{"formula": "Sr2MgRhO6", "sg": "#87", "xc": "r²SCAN", "√⟨u²⟩ per Cartesian component for Sr at 0 K [Å]": 0.042, "√⟨u²⟩ per Cartesian component for Mg at 0 K [Å]": 0.048, "√⟨u²⟩ per Cartesian component for Rh at 0 K [Å]": 0.029, "√⟨u²⟩ per Cartesian component for O at 0 K [Å]": 0.061}
{"formula": "Na5PuO5", "sg": "C2/m", "xc": "r2SCAN+U", "number of electrons in occupied 6d states per Pu atom": 1.7, "band center ε_6d − E_VBM of occupied Pu states [eV]": -2.87, "number of electrons in occupied 5f states per Pu atom": 4.7, "band center ε_5f − E_VBM of occupied Pu states [eV]": -1.34, "number of electrons in occupied 2p states per O atom": 5.0, "band center ε_2p − E_VBM of occupied O states [eV]": -1.85}